Formula & Symmetry & Functional & Isochoric specific heat at 298 K [J/(g K)] \\
\hline
Li2CeN2 & P-3m1 & DFT (r2SCAN) & 0.542 \\
CrMg2CaN4 & Pmn21 & DFT (r2SCAN) & 0.721 \\
TeO3 & R-3c & DFT (r2SCAN) & 0.403 \\
Y2TeO6 & P212121 & DFT (r2SCAN) & 0.420 \\
Cr2AlInO6 & R3 & r²SCAN+U & 0.520 \\
AlSr3N3 & P63/m & DFT (r2SCAN) & 0.435 \\
ZnAlAsS & R3m & DFT (r2SCAN) & 0.445 \\
InLiP2O7 & P21 & DFT (r2SCAN) & 0.601 \\
CdK2O2 & Pbcn & DFT (r2SCAN) & 0.507 \\
ZnCdSeS & R3m & DFT (r2SCAN) & 0.325 \\
YCr(BO3)2 & R-3 & r²SCAN+U & 0.598 \\
ZnK2Ge2O6 & C2221 & DFT (r2SCAN) & 0.555 \\